Computed values

wurtzite BeTe (space group P63mc) | r2SCAN+rVV10 | cell volume V 89.60 Å³ | number of formula units Z 2
Ag1 Bi1 Fr2 (space group Cmcm) | r2SCANh | unit-cell volume (16 atoms) 743.4 Å³ | volume per atom 46.46 Å³
HfTiNbGa (space group Cmm2) | PBEsol | unit-cell volume 139.0 Å³ | number of atoms in the cell 8
Ga2 Rh5 Sn1 (space group Pbam) | r2SCAN | unit cell volume (16 atoms) 233.8 Å³
B-phase vanadium dioxide | LDA | volume of the unit cell 259.8 Å³ | number of atoms in the cell 24
Ni1 Pd1 Te4 (space group P2/m) | rVV10 | unit-cell volume 150.3 Å³ | number of formula units Z 1 | volume per atom 25.05 Å³
Mg4 S5 Sr1 (space group C2/m) | r2SCAN | conventional cell volume 392.2 Å³ | number of atoms in the cell 20
N2 O1 Ti2 (space group Cmc21) | PBE | unit cell volume 333.9 Å³ | number of atoms in the cell 20
Ba5 Se4 Te1 (space group Immm) | PBEsol | volume of the unit cell 728.7 Å³ | number of atoms in the cell 20
Ba2 La2 N10 Ti1 Zr3 (space group I4mm) | PET-MAD-S 1.6 (machine-learned potential) | unit cell volume (36 atoms) 565.9 Å³
Ag2 In1 (space group P63/mmc) | SevenNet-l3i5 (machine-learned potential) | volume of the conventional unit cell (6 atoms) 119.5 Å³
YInO3 (space group Pnma) | r2SCAN | unit-cell volume 258.6 Å³ | number of formula units Z 4
InZr3N5 (space group Pm) | r2SCAN | volume of the conventional unit cell (27 atoms) 393.1 Å³ | volume per atom 14.56 Å³
Au4 Cr1 (space group I4/m) | r2SCAN+rVV10 | volume of the conventional unit cell (10 atoms) 167.6 Å³ | volume per atom 16.76 Å³
MgAuTe2 (space group P-3m1) | r2SCAN+rVV10 | conventional cell volume (8 atoms) 237.4 Å³ | volume per atom 29.68 Å³
Fe2 In1 Mo1 N1 (space group P4/mmm) | SevenNet-l3i5 (machine-learned potential) | conventional cell volume 62.20 Å³ | number of formula units Z 1 | volume per atom 12.44 Å³